First-principles data

ZnSnAsP (I212121, orthorhombic), vacancy on the P sublattice by r2SCAN with HSE06 band edges (remark: further charges may be stable) → full width at half maximum of the emission band at room temperature for hole capture at charge -1 0.21 eV
HfV2O7 (Pa-3), Nb on Hf's site by r2SCAN with HSE06 band edges (remark: further charges may be stable) → full width at half maximum of the emission band at room temperature for hole capture at charge 0 0.67 eV
ZnGa2S4 (P-42m, tetragonal), vacancy on the S sublattice by r2SCAN with HSE06 band edges → emission linewidth at room temperature for electron capture by the +2 charge state 0.53 eV
zinc-blende MgSe (F-43m), Se vacancy by r2SCAN+rVV10 with HSE06 band edges → full width at half maximum of the emission band at room temperature for hole capture at charge +1 0.60 eV
Ca2BiVO6 (Cmc21), Mo on V's site by r2SCAN with HSE06 band edges → full width at half maximum of the emission band at room temperature for hole capture at charge 0 0.73 eV
AgAl3As2Se2 (P-4m2, tetragonal), O on the As site by r2SCAN with HSE06 band edges → full width at half maximum of the emission band at room temperature for hole capture at charge 0 0.40 eV
CsLiHgS2 (Cmme, orthorhombic), vacancy on the Cs sublattice by r2SCAN+rVV10 with HSE06 band edges (remark: further charges may be stable) → emission linewidth at room temperature for electron capture by the 0 charge state 0.54 eV
MgCrO4 (Cmcm), P on Cr's site by r2SCAN with HSE06 band edges (remark: further charges may be stable) → emission linewidth at room temperature for electron capture by the 0 charge state 0.61 eV
BaHfSi3O9 (P-6c2, hexagonal), vacancy on the Ba sublattice by r2SCAN with HSE06 band edges (remark: further charges may be stable) → emission linewidth at room temperature for electron capture by the -1 charge state 0.85 eV
Cu10Te4S13 (Cm), interstitial Cu by r2SCAN with HSE06 band edges → full width at half maximum of the emission band at room temperature for hole capture at charge 0 0.30 eV
Sr2LaGaO5 (Fmmm, orthorhombic), antisite Sr on the La sublattice by r2SCAN with HSE06 band edges → emission linewidth at room temperature for electron capture by the 0 charge state 0.64 eV
Sr3TeS2 (Immm, orthorhombic), N on the S site by r2SCAN+rVV10 with HSE06 band edges → emission linewidth at room temperature for electron capture by the 0 charge state 0.48 eV
GaTeCl (Pnnm), Cl vacancy by r2SCAN+rVV10 with HSE06 band edges → full width at half maximum of the emission band at room temperature for hole capture at charge -1 0.46 eV
ordered In0.125Al0.875N (Cm, monoclinic), Dy on the In site by r2SCAN with HSE06 band edges → emission linewidth at room temperature for electron capture by the +1 charge state 0.53 eV
Zr2ON2 (P1), C on O's site, site 1a at 0.29 0.3 0.82 by r2SCAN with HSE06 band edges (remark: further charges may be stable) → emission linewidth at room temperature for electron capture by the +3 charge state 0.57 eV
LiHo3Ge2O8F2 (C2/c), F vacancy by r2SCAN with HSE06 band edges (remark: further charges may be stable) → full width at half maximum of the emission band at room temperature for hole capture at charge 0 0.67 eV